PBEsol run on L12 Ni3Ge [Pm-3m], (221) slab, nonmagnetic calculation finished: work function = 4.75 eV
HSE06 run on orthorhombic YFO [Pnma], (121) slab, outermost layer O, subsurface 2 O, O and O, from the bulk band edges finished: surface ionisation energy = 7.13 eV
vdW-DF-cx run on WMo9Ge6 [C2], substitutional vanadium impurity at the Mo site (6-fold site), sublattice concentration 1/18 (remark: doubtful: it includes the strain energy of another functional's geometry) finished: substitution energy E_sub = -0.77 eV
r²SCAN run on Y2Ru2Zn15 [R-3m] finished: colour parameter L* = 84, CIE 1976 a* coordinate = -1, color parameter b* = 7, C* = 7
r2SCAN+rVV10 run on CsAlF4 [P-62m] finished: highest AO figure of merit for longitudinal acoustic waves = 2.18 10⁻¹⁵ s³/kg, maximum n⁷p²/(ρv) for Brillouin scattering = 47.9 10⁻⁹ m² s/kg, dn_avg/dP = 8.82 10⁻³ per GPa, largest stress-optical coefficient = 0.5 per TPa
HSE06+D3 run on In2S3 [R-3m] finished: computed lowest direct band-gap energy E_dir = 1.870 eV, median of the energy distribution of optical transitions = 6.256 eV [expt.: In2S3 (β, I41/amd): smallest direct gap = 2.03 eV (300 K, optical)]
LDA run on Mn2CoGe [P4/mmm], ε_biax = -1.5% in the (001) plane finished: computed bandgap energy = 0.00 eV
r²SCAN run on La2NiTiS5 [Cmc21] finished: modulus of rigidity = 40.8 GPa, Young's modulus = 105 GPa, Poisson's ratio ν = 0.29, volumetric mass density = 4.97 g/cc, bulk modulus −V(∂P/∂V) = 81.5 GPa, universal elastic anisotropy (AU) = 0.27
HSE06 run on hafnon (hafnium orthosilicate), H–vacancy defect pair (H_i–V_Si) (remark: the host may rearrange around v_Si–H_i(+1); the host may rearrange around v_Si–H_i(0)) finished: transition level ε(+/0) measured from the VBM = 2.13 eV, transition level ε(+/0) measured down from the CBM = 5.11 eV
HSE06 run on Au5Sb [C2/m] finished: computed band gap including spin-orbit coupling = 0.00 eV
r²SCAN run on Pt7Ag [Fm-3m] finished: ΔHf = -0.02 eV atom⁻¹
r²SCAN run on Hf3Zn [P4/mmm] (remark: without LO-TO splitting) finished: highest optical phonon frequency at Γ = 169 cm⁻¹
r2SCAN+rVV10 shifted to the HSE06 gap run on Sb2Te2S [Pnma] finished: static index of refraction (electronic only) = 6.61, ε∞ = 43.7, refractive index n (λ = 589 nm) = 4.06, birefringence Δn at long wavelengths = 5.656, optical anisotropy Δn (589 nm) = 3.358, lowest photon energy with direct absorption coefficient α_dir ≥ 1 μm⁻¹ = 0.45 eV
HSE06 + spin-orbit coupling run on ZnGa2Te3S [P1], electrons finished: Seebeck coefficient S at T = 600 K and doping concentration 1e+18 cm⁻³ = -419 μV K⁻¹, Seebeck coefficient S at T = 600 K and doping concentration 1e+19 cm⁻³ = -233 μV K⁻¹, Seebeck coefficient S at T = 600 K and doping concentration 1e+20 cm⁻³ = -118 μV K⁻¹
HSE06 run on Mn2AuSe4 [C2/m] finished: computed energy gap for one spin direction = 1.95 eV
r2SCAN+rVV10 run on NH4F·NH3 [Pca21] finished: N 2p electron count per atom (filled states) = 4.3, occupied N 2p band center relative to the valence band maximum = -4.63 eV, H 1s electron count per atom (filled states) = 0.5, occupied H 1s band center relative to the valence band maximum = -5.80 eV, F 2p electron count per atom (filled states) = 5.7, occupied F 2p band center relative to the valence band maximum = -1.64 eV
HSE06 run on BaCdSiTe4 [I222] finished: computed minimum vertical gap between the valence and conduction bands = 1.43 eV, computed band gap including spin-orbit coupling = 1.22 eV
r²SCAN run on Pd8AuSb2 [Cm], 121Sb Mössbauer resonance finished: chemical isomer shift of antimony with respect to InSb = 1.68 mm/s, antimony nuclear quadrupole coupling e²Qq = 2.51 mm/s, antimony electric field gradient (Vzz) = -5.71 ×10²¹ V/m², ηQ(Sb) = 0.05
PBEsol+DMFT run on CoPd [Pmma], ε_biax = +1.5% in the (001) plane finished: largest long-lived d-shell local moment in the paramagnetic state = 1.720 μB, largest instantaneous d-shell magnetic moment = 1.926 μB
rev-vdW-DF2 run on Pb3Mg2S5 [R3m] finished: volume per atom = 25.8 Å³/atom
r2SCAN+rVV10 run on Rb2Mg3GeAs4 [C222] finished: hole effective mass along the b axis = 0.47 m₀, hole mass along the a-axis = 0.99 m₀, hole eff. mass (c direction) = 1.4 m₀
r2SCAN+rVV10 run on MgHgSe2 [R3m], evaluated at temperature T = 300 K finished: frequency at 50% cumulative lattice thermal conductivity for 100 nm grains = 68 cm⁻¹, frequency at 90% cumulative lattice thermal conductivity for 100 nm grains = 97 cm⁻¹
r²SCAN run on CrRuRh2 [Pmm2] finished: d ln M/d ln V = 1.64, bulk modulus −V(∂P/∂V) = 247 GPa
r2SCAN+rVV10 shifted to the HSE06 gap run on Rb2BiNpTe4 [P2/m] finished: static index of refraction (electronic only) = 2.75, ε∞ = 7.55, refractive index n (λ = 589 nm) = 3.23, birefringence Δn at long wavelengths = 0.274, optical anisotropy Δn (589 nm) = 0.627, lowest photon energy with direct absorption coefficient α_dir ≥ 1 μm⁻¹ = 2.03 eV
r2SCAN+U run on InCr(BF4)F2 [P1] finished: valence-band effective DOS at 300 K = 8.7e+20 cm⁻³, energy separation to the next valence band of the same spin = 0.69 eV, absolute VBM↑–VBM↓ separation = 1.02 eV
r²SCAN run on half-Heusler MnRhSb finished: bulk modulus B = 121 GPa
r2SCAN and r2SCAN+rVV10 run on Tl2Hg2PdCl8 [C2/m] finished: static dielectric constant = 12.1
r²SCAN run on Mg3Pd4Ag [R-3m] (remark: elastically unstable) finished: volumetric mass density = 8.01 g/cc
OFR2 run on Y2ScAu [Imm2] (remark: doubtful: it includes the strain energy of another functional's geometry) finished: ΔHf = -0.43 eV atom⁻¹
PBE0 run on rutile SnO2 [P42/mnm], O vacancy finished: transition level ε(2+/+) measured from the VBM = 2.81 eV, transition level ε(+/0) measured from the VBM = 2.86 eV
r²SCAN run on GdRu2SiC [Cmcm] finished: unsigned quadrupole coupling constant (QCC) of Ru = 90.3 MHz, maximum ruthenium nuclear quadrupole resonance (NQR) frequency = 26.0 MHz, silicon electric field gradient (Vzz) = 1.69 ×10²¹ V/m², ηQ(Si) = 0.26, carbon electric field gradient (Vzz) = -2.84 ×10²¹ V/m², ηQ(C) = 0.27
r²SCAN run on Si5O4N4 [Pca21] finished: net magnetic moment μ = 0.00 μB/atom